At the G0W0 with spin-orbit coupling level, In2AlAs3 (Cmc21) shows a calculated band gap of 1.3 eV.
At the HSE06 level, SiAs2 (silicon diarsenide) (Pnma, No. 62) shows a calculated band gap of 1.1 eV.
According to HSE06+D3(BJ), AtIBr2 (Cmc21) (remark: doubtful: this method may have relaxed the cell to another structure than the given one) has a calculated band gap of 2.2 eV.
According to N12-SX, intermetallic CsKLiBi (R3m, No. 160) has a calculated band gap of 0.2 eV.